- Hf2NZn in No. 194: Meep, on r2SCAN+rVV10 contrast of the mask's dense lines 99.0 %, mask's difference in best focus between two pitches 6.5 nm